Calculated properties

tetragonal CaIn₅Al in P4/mmm
functional: r2SCAN
real permittivity ε′ at 633 nm: -21
optical dielectric constant (imaginary part, 633 nm): 15

AgCd2InSe4 in I-42m
functional: PET-MAD-S 1.6 (machine-learned potential)
ΔE_f: -0.65 eV atom⁻¹

monoclinic MgPd₃P₂ in C2/m, (201) face
functional: r2SCAN
WF: 4.27 eV

monoclinic Sc₃Hf₂ZrN₆ in C2/m
functional: r2SCAN
ΔE_f: -2.11 eV atom⁻¹

RbScGeBr6 in P312
functional: r2SCAN+rVV10 shifted to the HSE06 gap
ordinary refractive index at 589 nm: 2.07
refractive index along the c axis at 589 nm: 1.95

rhombohedral Y₂RuCo₃ in R3̄m
functional: PET-OMat-S (machine-learned potential)
bulk elastic modulus: 108 GPa

rhombohedral BaPdPt₂Ga₄ in R3̄m
functional: r2SCAN
⟨V_Bader⟩(Ba): 28.6 Å³
⟨V_Bader⟩(Pd): 15.9 Å³
⟨V_Bader⟩(Pt): 24.0 Å³
⟨V_Bader⟩(Ga): 16.1 Å³

tetragonal Cu₂ZnF₈ in P4/mcc
functional: r2SCAN
net magnetization: 0.00 Bohr magnetons per atom